DFT results

When LiAlO2 (space group P-4m2) is calculated with r²SCAN, the total magnetic moment is 0.00 μB per formula unit. We ran r²SCAN+rVV10 on Hg4Zn3BeSe8 (space group C2, monoclinic) and found that its total magnetic moment is 0.00 μB per formula unit. We ran AM05 on Mn2InGa (space group P4/mmm, tetragonal) (remark: another spin order may be lower) and found that its total magnetic moment is 5.01 μB per formula unit. When MgTaCo4Ga2 (space group P4/mmm, tetragonal) is calculated with revTPSS (remark: another spin order may be lower), the total magnetic moment is 1.30 μB per formula unit. We ran HSE12s on CsCl-type CoSi (space group Pm-3m) and found that its total magnetic moment is 0.95 μB per formula unit. When Pd6HfO8 (space group Fm-3m, cubic) is calculated with r²SCAN, the total magnetic moment is 0.00 μB per formula unit. When B2 NiMn is calculated with GGA-PBE, the total magnetic moment is 4.42 μB per formula unit. We ran r²SCAN on Ca2Ni2GaSi3 (space group Amm2, orthorhombic) and found that its total magnetic moment is 0.00 μB per formula unit. We ran r²SCAN+U on CsKNi2F6 (space group P4/mmm, tetragonal) and found that its total magnetic moment is 0.00 μB per formula unit. We ran r²SCAN on Tl3W2O8 (space group R-3m, rhombohedral) and found that its total magnetic moment is 0.00 μB per formula unit. We ran r²SCAN+rVV10 on ScTi2Te4 (space group C2/m, monoclinic) and found that its total magnetic moment is 0.00 μB per formula unit. We ran r²SCAN+rVV10 on AgTi3S6 (space group R-3) and found that its total magnetic moment is 0.00 μB per formula unit. When KFeSeS (space group C2/m, monoclinic) is calculated with r²SCAN, the total magnetic moment is 0.00 μB per formula unit. We ran r²SCAN+rVV10 on ErAgS2 (space group I41md, tetragonal) (remark: 4f moments left out) and found that its total magnetic moment is 0.00 μB per formula unit. We ran r²SCAN on CsOH (space group Cmc21) and found that its total magnetic moment is 0.00 μB per formula unit. We ran r²SCAN+rVV10 on NiPTe3 (space group C2/m, monoclinic) and found that its total magnetic moment is 0.00 μB per formula unit. When Li4Sn3V5O16 (space group P1, triclinic) is calculated with r²SCAN, the total magnetic moment is 0.00 μB per formula unit. We ran GGA-PBE on La2Cu2Br (space group R-3m, rhombohedral) and found that its total magnetic moment is 0.00 μB per formula unit. When Sr2Cu(HSeO3)2(SeO3)2 (space group P-1, triclinic) is calculated with r²SCAN, the total magnetic moment is 0.00 μB per formula unit. When Cr4Mn2Zn3C3 (space group C2/c, monoclinic) is calculated with r²SCAN, the total magnetic moment is 5.8 μB per formula unit. When Nb3WSe2S6 (space group Imm2, orthorhombic) is calculated with rev-vdW-DF2, the total magnetic moment is 0.00 μB per formula unit. We ran HSE on CsY2F7 (space group Cmmm, orthorhombic) and found that its total magnetic moment is 0.00 μB per formula unit. When CsPt2S3 (space group R-3m, rhombohedral) is calculated with HSEsol, the total magnetic moment is 0.00 μB per formula unit. We ran r²SCAN on Cu3BiO4 (space group I-42m) (remark: another spin order may be lower) and found that its total magnetic moment is 0.95 μB per formula unit. We ran r²SCAN+rVV10 on Zr6PdAl (space group Pm-3) and found that its total magnetic moment is 0.00 μB per formula unit. We ran r²SCAN on Ag2MgO4 (space group I41/a, tetragonal) and found that its total magnetic moment is 0.00 μB per formula unit. We ran r²SCAN on Cu2InGaS4 (space group I-4) and found that its total magnetic moment is 0.00 μB per formula unit. We ran r²SCAN-L on Cu2NiCo (space group P4/mmm) (remark: another spin order may be lower) and found that its total magnetic moment is 2.38 μB per formula unit. We ran rMGGAC on Co7Pt (space group Fm-3m, cubic) and found that its total magnetic moment is 13.77 μB per formula unit. When CeNiCl6 (space group R-3, rhombohedral) is calculated with r²SCAN+U (remark: the magnetic order is undecided), the total magnetic moment is 2.0 μB per formula unit. We ran GGA-PBE on GdCuAs2 (space group P4/nmm, tetragonal) (remark: other calculations of this phase find no net moment) and found that its total magnetic moment is 6.93 μB per formula unit. We ran r²SCAN on BaCuScTe2S (space group Cmcm, orthorhombic) and found that its total magnetic moment is 0.00 μB per formula unit.